Simulation summary

With PET-OMat-S (machine-learned potential), we obtain for FeCu5PtNi in Amm2 a unit cell volume (Z = 2) of 196.9 Å³.
Calculations on AgGe2Si21O48 in P1 with r²SCAN yield a unit cell volume of 913.7 Å³ and a number of atoms in the cell of 72.
Calculations on zinc-blende ZnS in F-43m with r²SCAN yield a unit cell volume (Z = 4) of 155.5 Å³ and a volume per atom of 19.44 Å³.
With r²SCAN, we obtain for SrMg2Rh2 in I4/mmm a unit cell volume (10 atoms) of 209.8 Å³.
Calculations on CuO (copper monoxide) in P63mc with GGA-PBEsol yield a unit cell volume (Z = 2) of 44.06 Å³.
Calculations on KCa2LaF8 in I4/mmm with HSE yield a unit cell volume (24 atoms) of 367.0 Å³.
Calculations on RhCu3 in P-6m2 with vdW-DF-C09 yield a unit cell volume (Z = 1) of 48.63 Å³ and a volume per atom of 12.16 Å³.
With SevenNet-l3i5 (machine-learned potential), we obtain for Zr2PtPd in Pmn21 a unit cell volume (8 atoms) of 154.4 Å³.
With r²SCAN, we obtain for ZnTa2N4 in Fd-3m a unit cell volume of 663.4 Å³, a number of formula units Z of 8 and a volume per atom of 11.85 Å³.
Calculations on BaHg2S3 in C2 with r2SCAN+rVV10 yield a unit cell volume (Z = 2) of 340.1 Å³ and a volume per atom of 28.34 Å³.
With HSE12, we obtain for Hf4Au4InGa3 in P-43m a unit cell volume (12 atoms) of 247.8 Å³ and a volume per atom of 20.65 Å³.
With GGA-PBEsol, we obtain for SnSi4C3Ge2 in P3m1 a unit cell volume (Z = 1) of 152.5 Å³.
Calculations on Ag8In3Bi in R3m with HSEsol yield a unit cell volume (hexagonal axes) of 712.8 Å³ and a number of atoms in the cell of 36.
Calculations on LiHfIrSn in F-43m with DFT-LDA yield a unit cell volume of 255.2 Å³ and a number of formula units Z of 4.
Calculations on HfZr2TaS8 in P2/m with optB88-vdW yield a unit cell volume of 261.6 Å³ and a number of formula units Z of 1.
Calculations on NbMnSi in Pnma with r²SCAN yield a unit cell volume of 169.3 Å³, a number of atoms in the cell of 12 and a volume per atom of 14.11 Å³.
With GGA-PBEsol, we obtain for NiAs-type scandium monotelluride a unit cell volume (Z = 2) of 98.41 Å³.
With r²SCAN, we obtain for Sc2NO in R-3m a unit cell volume (hexagonal axes) of 135.2 Å³, a number of formula units Z of 3 and a volume per atom of 11.27 Å³.
Calculations on cubic CaZrO3 in Pm-3m with MACE-MPA-0 (machine-learned potential) yield a unit cell volume of 72.03 Å³ and a number of atoms in the cell of 5.
Calculations on Na2V3S6Te in P-62m with PET-MAD-S 1.6 (machine-learned potential) yield a unit cell volume (Z = 1) of 226.3 Å³.
With r²SCAN, we obtain for RbScTe2 in R-3m a unit cell volume (hexagonal axes, 12 atoms) of 411.8 Å³ and a volume per atom of 34.32 Å³.
Calculations on K4PtP2S8 in P-1 with MACE-MPA-0+D3(BJ) (machine-learned potential) yield a unit cell volume (15 atoms) of 380.6 Å³ and a volume per atom of 25.37 Å³.
With GGA-PBEsol, we obtain for ScCd2AsO6 in P4/mmm a unit cell volume (10 atoms) of 116.4 Å³.
Calculations on LaO2 in C2/m with r²SCAN yield a unit cell volume (12 atoms) of 185.5 Å³ and a volume per atom of 15.46 Å³.
With HSE, we obtain for ZrO2 (zirconium oxide) in C2/m a unit cell volume of 353.3 Å³ and a number of atoms in the cell of 24.
With OFR2, we obtain for Zr2InN in R-3m a unit cell volume (hexagonal axes, Z = 3) of 206.4 Å³.
Calculations on antifluorite dipotassium sulfide with revPBE yield a unit cell volume (12 atoms) of 438.0 Å³.
Calculations on MnBi2Te4 in R-3m with r2SCAN+D3(BJ) yield a unit cell volume (hexagonal axes, Z = 3) of 668.7 Å³.
Calculations on TaRhCu3Ni in R3m with rMS-RPBEl yield a unit cell volume (hexagonal axes, 18 atoms) of 223.2 Å³.
Calculations on RuHBr4 in C2/c with r2SCAN+rVV10 yield a unit cell volume of 662.9 Å³ and a number of formula units Z of 4.
With GGA-PBEsol, we obtain for CsCl-type PdLi a unit cell volume of 25.81 Å³ and a number of atoms in the cell of 2.
With r2SCAN+rVV10, we obtain for HgI7 in P-1 a unit cell volume of 649.9 Å³, a number of formula units Z of 2 and a volume per atom of 40.62 Å³.